DFT results

r²SCAN+rVV10 gives a neutral Se vacancy in tetradymite-type Sb2Te2Se [R-3m] (Se-rich) an unrelaxed defect formation energy of 2.16 eV and a total magnetic moment change ΔM of 0.0 μ_B.
r2SCAN predicts that a neutral S vacancy in AgMo6S8 [R-3] (site 6c at 0 0 0.22, S-rich) (remark: ends as Ag on S's site beside a vacancy of Ag) has an unrelaxed defect formation energy of 3.63 eV and a total magnetic moment change ΔM of 0.0 μ_B.
r2SCAN gives a neutral S vacancy in Mo15S19 [P63/m] (site 4e at 0 0 0.16, S-rich) an unrelaxed defect formation energy of 2.83 eV.
r2SCAN gives a neutral silicon monovacancy in Zr3SiC [Cmcm] (silicon chemical potential at its upper limit) an unrelaxed defect formation energy of 3.54 eV and a total magnetic moment change ΔM of 0.0 μ_B.
r2SCAN predicts that a neutral sulfur monovacancy in BaLa2MnS5 [I4/mcm] (Wyckoff 4c, x = 0, y = 0, z = 0, sulfur-rich) has an unrelaxed defect formation energy of 4.28 eV.
r2SCAN predicts that a neutral silver monovacancy in Ti2Ag [I4/mmm] (silver chemical potential at its upper limit) has an unrelaxed defect formation energy of 1.50 eV and a total magnetic moment change ΔM of 0.0 μ_B.
r2SCAN predicts that a neutral cobalt monovacancy in MgCoGe [P4/nmm] (cobalt chemical potential at its upper limit) has an unrelaxed defect formation energy of 1.04 eV and a total magnetic moment change ΔM of 0.1 μ_B.
r2SCAN predicts that a neutral iron monovacancy in VFe5 [P4/mmm] (Wyckoff 1d, x = 0.5, y = 0.5, z = 0.5, iron-rich growth conditions) has an unrelaxed defect formation energy of 2.67 eV and a total magnetic moment change ΔM of -1.3 μ_B.
r2SCAN gives a neutral C vacancy in Zr2CS MAX phase [P63/mmc] (C-rich) an unrelaxed defect formation energy of 3.53 eV and a total magnetic moment change ΔM of 0.0 μ_B.
r2SCAN gives a neutral oxygen monovacancy in SrTiGeO5 [P2_1/c] (Wyckoff 4e, x = 0.05, y = 0.18, z = 0.58, oxygen-rich growth conditions) an unrelaxed defect formation energy of 4.89 eV and a total magnetic moment change ΔM of 0.0 μ_B.
r2SCAN predicts that a neutral silicon monovacancy in TiPdSi [Pnma] (silicon chemical potential at its upper limit) has an unrelaxed defect formation energy of 3.51 eV and a total magnetic moment change ΔM of 0.0 μ_B.
r2SCAN gives a neutral nickel monovacancy in NiGe2 [Cmce] (nickel chemical potential at its upper limit) an unrelaxed defect formation energy of 1.40 eV and a total magnetic moment change ΔM of 0.0 μ_B.
r2SCAN predicts that a neutral cobalt monovacancy in Co3Sn2 [Pnma] (Wyckoff 4c, x = 0.09, y = 0.25, z = 0.12, cobalt-rich) has an unrelaxed defect formation energy of 0.13 eV.
r2SCAN predicts that a neutral zirconium monovacancy in t-ZrO2 (zirconium chemical potential at its upper limit) has an unrelaxed defect formation energy of 18.25 eV and a total magnetic moment change ΔM of 2 μ_B.
r2SCAN predicts that a neutral strontium monovacancy in SrLa2WO7 [P2_1/c] (strontium chemical potential at its upper limit) has an unrelaxed defect formation energy of 10.13 eV and a total magnetic moment change ΔM of 2 μ_B.
r2SCAN predicts that a neutral Mg vacancy in MgGeTeO6 [P-31c] (Mg-rich) has an unrelaxed defect formation energy of 11.56 eV and a total magnetic moment change ΔM of 2 μ_B.
r2SCAN gives a neutral Co vacancy in SrCo2Al9 [P6/mmm] (Co-rich) an unrelaxed defect formation energy of 2.51 eV and a total magnetic moment change ΔM of 0.0 μ_B.
r2SCAN gives a neutral O vacancy in La2ZnO4 [Pnma] (site 4c at 0.25 0.25 0.04, O-rich) an unrelaxed defect formation energy of 5.03 eV and a total magnetic moment change ΔM of 0.0 μ_B.
r2SCAN gives a neutral S vacancy in SrSc2S4 [Pnma] (site 4c at 0.38 0.25 0.53, S-rich) an unrelaxed defect formation energy of 4.71 eV.
r2SCAN gives a neutral indium monovacancy in InO [I4/mmm] (indium chemical potential at its upper limit) an unrelaxed defect formation energy of 6.89 eV and a total magnetic moment change ΔM of 1 μ_B.
r2SCAN gives a neutral oxygen monovacancy in orthorhombic BaSiO3 (4a site (0.18, 0.28, 0.54), O-rich conditions) an unrelaxed defect formation energy of 6.58 eV and a total magnetic moment change ΔM of 0.0 μ_B.